| crystal | symmetry | theory | remark | magnetic moment [μB/formula unit] |
|---|---|---|---|---|
| RbLiSi2 | Fd-3m | DFT (r2SCAN) | - | 0.00 |
| Ga2ZnCo6V3 | Immm | MVS | another spin order may be lower | 5.25 |
| SnIn5Cu2Ni | P3m1 | DFT (r2SCAN) | - | 0.00 |
| ThNbC2 | R-3m | r2SCAN+rVV10 | - | 0.00 |
| Rh12BaSi6 | R-3m | DFT (r2SCAN) | - | 0.00 |
| Yb2LiCl6 | P-31m | DFT (r2SCAN) | - | 1.00 |
| Os3Hf3GeSb2 | P-62m | DFT (r2SCAN) | - | 0.00 |
| Ag6Lu7F27 | P-6 | hybrid DFT (HSE06) | - | 0.00 |
| RhBaGe3 | I4mm | DFT (PBE) | - | 0.00 |
| NiAs-type MnSe | P63/mmc | DFT (r2SCAN) | - | 0.00 |
| PdHgRb2F6 | Fm-3m | DFT (r2SCAN) | - | 0.00 |
| CrLi3S4 | P-43m | DFT (PBEsol) | another spin order may be lower | 1.00 |
| CaKGeSe3 | Cm | DFT (PBE) | - | 0.00 |
| RaF2 | Fm-3m | DFT (r2SCAN) | - | 0.00 |
| PtMnBa2O6 | P-3m1 | r2SCAN+U | - | 0.00 |
| Al2MgS4 | R-3m | rev-vdW-DF2 | - | 0.00 |
| Al20Ti2La | Fd-3m | hybrid DFT (HSE06) | - | 0.00 |
| La3CuCl3 | Pm-3m | r2SCAN+rVV10 | - | 0.00 |
| Li3CuMg8In4S16 | Cm | DFT (r2SCAN) | - | 0.00 |
| NbTaCsS4 | Pmm2 | DFT (r2SCAN) | - | 0.00 |
| UBi6O12 | R-3 | DFT (r2SCAN) | - | 0.00 |
| MoPbF6 | I4/m | HSEsol | another spin order may be lower | 2.0 |
| B2 GdAg | Pm-3m | DFT (PBEsol) | other calculations of this phase find no net moment | 7.2 |
| double perovskite RuDySr2O6 | - | DFT (r2SCAN) | 4f moments left out | 0.00 |